Computed values

Q: What does derived from Boltzmann transport at a constant relaxation time (r2SCAN's bands fitted to HSE06's, with spin-orbit coupling), and from Boltzmann transport with scattering in proportion to the density of states (r2SCAN's bands fitted to HSE06's, with spin-orbit coupling) give for Hf3S4 in Pnnm?
A: The zero-doping Seebeck coefficient α at room temperature on which the constant-τ and τ⁻¹ ∝ DOS models agree is 0.0 μV/K.